## Pb₄HgZnTe₆ (P3m1, #156)
B3LYP results
unit cell volume: 531.4 Å³
number of formula units Z: 1
volume per atom: 44.28 Å³

## Ti4RuAlC2 (P-6m2)
PET-OMat-S (machine-learned potential) results
conventional cell volume: 106.9 Å³
number of atoms in the cell: 8
volume per atom: 13.37 Å³

## SrCaI₂Br₂ (C2/m, #12)
r2SCAN+rVV10 results
cell volume V: 470.3 Å³
number of atoms in the cell: 12

## HfTi2O6 (C2/m)
SevenNet-l3i5 (machine-learned potential) results
unit cell volume: 209.6 Å³
number of formula units Z: 2